DFT results

YTa2Fe2 (I4/mmm); r²SCAN+SOC; orbital moments (spins along c, Fe): 0.039 μB
YMnO4 (I41/amd); r²SCAN+SOC; orbital moments (spins along c, Mn): -0.029 μB; orbital moments (spins along a, Mn): -0.021 μB
FeZn3 (Pm-3m); r²SCAN+SOC; orbital moments (spins along a, Fe): 0.049 μB
α-CrO(OH) (R3m); r²SCAN+SOC; orbital moments (spins along b, Cr): -0.023 μB